| Formula | Functional | Remark | Relative energy vs. the P4̄m2 polymorph [meV atom⁻¹] |
|---|---|---|---|
| chalcopyrite AgAlSe₂ | LDA | doubtful: it includes the strain energy of another functional's geometry | -35.89 |